r²SCAN gives a W$_{3}$Ti(110) slab (space group P4/mmm) (terminated by 2 W over TiW and, on the other side, terminated by TiW over 2 W) a surface energy γ̄ (mean of top and bottom surfaces) of 3.49 J m-2 and an average tensile surface stress (τ$_{11}$ + τ$_{22}$)/2 of 1.1 N/m. r²SCAN predicts that an Al$_{3}$Hf$_{2}$(111) slab (space group Fdd2) (terminated by Al over Al and Hf and, on the other side, terminated by HfAl over Hf) has a surface energy γ̄ (mean of top and bottom surfaces) of 2.04 J m-2 and an average tensile surface stress (τ$_{11}$ + τ$_{22}$)/2 of 1.9 N/m. r2SCAN+U gives the FeIn(AsO4)2 (1 1 0) surface (space group I-4m2) (outermost layer 2 O, subsurface FeAs and, on the other side, outermost layer 2 O, subsurface InAs) a surface energy γ̄ (mean of top and bottom surfaces) of 0.81 J m-2, an energy of occupied surface states above the valence band maximum of 0.50 eV and an average tensile surface stress (τ$_{11}$ + τ$_{22}$)/2 of 2.8 N/m. r²SCAN gives a Sc$_{3}$As$_{2}$Te(10$\bar{1}$1) slab (space group P6$_{3}$/mmc) (terminated by Te (out of AsTe) over Sc (out of 3 Sc), Sc, As (out of AsTe) and As and, on the other side, terminated by Te (out of AsTe) over 2 Sc (out of 3 Sc), Sc, As (out of AsTe) and As) a surface energy γ̄ (mean of top and bottom surfaces) of 1.09 J m-2 and an average tensile surface stress (τ$_{11}$ + τ$_{22}$)/2 of 1.0 N/m. r²SCAN predicts that a Ga$_{5}$W$_{2}$(201) slab (space group P4/mbm) (terminated by Ga over WGa and, on the other side, terminated by WGa over Ga) has a surface energy γ̄ (mean of top and bottom surfaces) of 1.25 J m-2 and an average tensile surface stress (τ$_{11}$ + τ$_{22}$)/2 of 3.0 N/m. r²SCAN predicts that a V$_{4}$Ba$_{12}$O$_{19}$(001) slab (space group C2/m) (terminated by Ba over Ba$_{2}$O and, on the other side, terminated by 2 O over 2 O and Ba$_{2}$V$_{2}$O$_{2}$) has a surface energy γ̄ (mean of top and bottom surfaces) of 0.59 J m-2 and an average tensile surface stress (τ$_{11}$ + τ$_{22}$)/2 of 0.1 N/m. r²SCAN predicts that a ZnCu$_{2}$SiTeSe$_{3}$(11$\bar{1}$) slab (space group Cm) (terminated by a half layer of Zn over Se) has a surface energy γ̄ (mean of top and bottom surfaces) of 0.44 J m-2 and an average tensile surface stress (τ$_{11}$ + τ$_{22}$)/2 of -0.4 N/m. r2SCAN+rVV10 gives an InCuTeS(11$\bar{1}$) slab (space group Cc) (terminated by Cu over Te and, on the other side, terminated by Te over In) a surface energy γ̄ (mean of top and bottom surfaces) of 0.55 J m-2 and an average tensile surface stress (τ$_{11}$ + τ$_{22}$)/2 of 0.5 N/m. r²SCAN predicts that a Pb$_{3}$Ca(100) slab (space group Pm$\bar{3}$m) (terminated by CaPb over 2 Pb and, on the other side, terminated by 2 Pb over CaPb) has a surface energy γ̄ (mean of top and bottom surfaces) of 0.49 J m-2 and an average tensile surface stress (τ$_{11}$ + τ$_{22}$)/2 of 0.9 N/m. r2SCAN+rVV10 predicts that a Cd$_{2}$TeSe(100) slab (space group P$\bar{4}$m2) (terminated by CdTe over CdSe and, on the other side, terminated by CdSe over CdTe) has a surface energy γ̄ (mean of top and bottom surfaces) of 0.40 J m-2 and an average tensile surface stress (τ$_{11}$ + τ$_{22}$)/2 of 0.3 N/m. r²SCAN predicts that the (100) surface of RuRhZnSn (space group F-43m) (ending in RuRh over ZnSn and, on the other side, ending in ZnSn over RuRh) has a surface energy γ̄ (mean of top and bottom surfaces) of 2.35 J m-2 and an average tensile surface stress (τ$_{11}$ + τ$_{22}$)/2 of 1.3 N/m. r²SCAN gives a Ga$_{4}$Ca$_{3}$Ge$_{2}$(201) slab (space group C2/m) (terminated by Ga over GaGe and, on the other side, terminated by 3 Ca over Ga) a surface energy γ̄ (mean of top and bottom surfaces) of 1.06 J m-2 and an average tensile surface stress (τ$_{11}$ + τ$_{22}$)/2 of 0.1 N/m. r²SCAN predicts that the (101) surface of Nb4Co4Si7 (space group I4/mmm) (ending in NbSi2 (out of NbSi3) over 2 Co and, on the other side, ending in Si (out of NbSi3) over Si) has a surface energy γ̄ (mean of top and bottom surfaces) of 2.46 J m-2 and an average tensile surface stress (τ$_{11}$ + τ$_{22}$)/2 of 2.1 N/m. r2SCAN+rVV10 gives a kesterite-type ZnCu$_{2}$GeTe$_{4}$(101) slab (terminated by a half layer of Cu over Te and Zn and, on the other side, terminated by a half layer of Cu over Te, Cu, Te and Ge) a surface energy γ̄ (mean of top and bottom surfaces) of 0.58 J m-2 and an average tensile surface stress (τ$_{11}$ + τ$_{22}$)/2 of 0.0 N/m. r²SCAN predicts that a TiZrAs(101) slab (space group I4/mmm) (terminated by Zr over Ti and, on the other side, terminated by As over Ti) has a surface energy γ̄ (mean of top and bottom surfaces) of 2.06 J m-2 and an average tensile surface stress (τ$_{11}$ + τ$_{22}$)/2 of 2.8 N/m. r²SCAN gives a LiSCN(111) slab (space group Pnma) (terminated by S (out of LiS) over LiN, S, C, C and LiN and, on the other side, terminated by S over Li (out of LiS) and C) a surface energy γ̄ (mean of top and bottom surfaces) of 0.12 J m-2 and an average tensile surface stress (τ$_{11}$ + τ$_{22}$)/2 of 0.2 N/m.